Calculated properties

Crystal & Space group & Functional & Remark & Total magnetic moment [μB per formula unit] \\
\hline
monoclinic FeCo$_{4}$Ni$_{2}$ & Cm & MGGAC & another spin order may be lower & 11.35 \\
trigonal MnPt$_{2}$Co & P3m1 & LDA (VWN) & not the ground state & 4.20 \\